Calculated properties

Compound; Symmetry; System; Functional; Remark; Result
Li3P7; P212121, No. 19; substitutional sulfur on the phosphorus site (S(P)), Wyckoff 4a (0.03, 0.93, 0.23), at the chemical potential limit that most favors the defect; r²SCAN with HSE06 band edges; further charges may be stable; "energy of formation for net charge +1 with the electron chemical potential at the VBM 0.90 eV; energy of formation for net charge 0 with the electron chemical potential at the VBM 2.41 eV; energy of formation for net charge -1 with the electron chemical potential at the VBM 3.83 eV"
Ba3SnN; P63/mmc, No. 194; -; PET-OMAD-S (machine-learned potential); -; K_0 21 GPa
Sr2VN3; Cmcm, No. 63; -; r²SCAN; -; "3d orbital population per V atom (occupied states) 3.2; occupied V 3d band centre relative to the VBM -2.91 eV; 2p orbital population per N atom (occupied states) 4.4; occupied N 2p band centre relative to the VBM -2.03 eV"
MnTeCl6; C2/m, No. 12; -; r²SCAN+U+rVV10; -; "m_e* (DOS) 3.4 m_0; effective density of states at the conduction band edge at room temperature 1.6e+20 cm⁻³; separation between the lowest conduction band and the next one of the same spin 0.08 eV; effective mass of holes 2.7 m_0; hole DOS effective mass 7.8 m_0; N_V (300 K) 5.4e+20 cm⁻³"
YCrTeO6; P-31c, No. 163; neutral missing chromium atom (v(Cr)), in the chromium-rich limit; r²SCAN+U; -; total magnetic moment change ΔM 2 μ_B
Rb2Ce2USe6; C2/m, No. 12; -; r²SCAN+rVV10; -; "Ce atomic magnetic moment μ(Ce) 1.00 μ_B; U atomic magnetic moment μ(U) 2.00 μ_B"
Ag5CuF8; I-4, No. 82; -; r²SCAN; -; "elastic tensor component C11 108 GPa; elastic tensor component C12 63.8 GPa; elastic tensor component C13 50.8 GPa; elastic tensor component C33 69.0 GPa; elastic tensor component C44 6.1 GPa; elastic tensor component C66 29.9 GPa"
BaIrSiO6; P312, No. 149; -; HSE06; without LO-TO splitting; highest Γ-point phonon frequency 780 cm^-1
FrYbCuS3; Cmcm; -; r²SCAN+rVV10; -; density of electronic states at ε_F 0.50 per eV per atom
Y2SnGe; Pm, No. 6; -; MACE-MPA-0 (machine-learned potential); -; "highest zone-center phonon frequency of the computed cell 184.7 cm^-1; energy relative to the composition-weighted average of YSn and YGe in their Cmcm forms 26.38 meV/atom"
Zn4MnTe5; Cm, No. 8; (30-2) slab, Zn4MnTe5 termination above Zn4MnTe5; r²SCAN+rVV10; -; "γ_avg 0.46 J/m^2; mean tensile surface stress averaged over in-plane directions 0.3 N/m"
CaN2; I4/mmm, No. 139; -; r²SCAN; may be too low, without LO-TO splitting; maximum phonon frequency 1520 cm^-1
CsW3Br3Cl4; P-31c, No. 163; for T = 300 K; r²SCAN+U+rVV10; -; "phonon thermal conductivity along the a axis 0.31 W/(m K); lattice thermal conductivity along the b axis 0.31 W/(m K); c-axis phonon thermal conductivity k_ph 0.27 W/(m K)"
MgAg4In2; P63/mmc; -; r²SCAN; -; formation energy from the elements -0.1 eV per atom
W3Al; Pm-3n, No. 223; (110) slab, a half layer of Al termination above W; r²SCAN; -; surface energy 3.1 J/m^2
elpasolite Cs2NaErCl6; -; missing sodium atom (v(Na)), growth conditions giving the lowest defect formation energy; r²SCAN+rVV10 with HSE06 band edges; further charges may be stable; "energy of formation for net charge +1 with the electron chemical potential at the VBM 1.16 eV; energy of formation for net charge 0 with the electron chemical potential at the VBM 1.26 eV; energy of formation for net charge -1 with the electron chemical potential at the VBM 2.95 eV"